Task: estimate the DFT-r2SCAN result for La3Sb2S (space group P-3m1).
Answer: conventional cell volume 190.9 Å³, number of atoms in the cell 6 and volume per atom 31.82 Å³